compound	space group	functional	result
rhombohedral La3Ir2	R-3	DFT-r2SCAN	cell volume (hexagonal axes) 1201 Å³; number of formula units Z 9
rhombohedral MgZnTe2	R3m	AM05	unit cell volume (hexagonal axes) 378.5 Å³; number of formula units Z 3
tetragonal Y2NiAl4Ge2	I4/mmm	DFT-r2SCAN	unit cell volume (Z = 2) 329.8 Å³; volume per atom 18.32 Å³
tetragonal Sc3GeB	P4/mbm	DFT-r2SCAN	unit cell volume 190.6 Å³; number of formula units Z 2
trigonal GaAl2BSb4	P3m1	DFT-r2SCAN	unit cell volume 211.8 Å³; number of formula units Z 1
Rh2NiSn	I4/mmm	DFT-r2SCAN	cell volume (Z = 2) 115.8 Å³
cubic YAu2Al	Fm-3m	DFT-r2SCAN	unit cell volume (Z = 4) 313.0 Å³
rhombohedral BiB2O3F3	R3	DFT-HSE06	unit-cell volume (hexagonal axes, 27 atoms) 303.5 Å³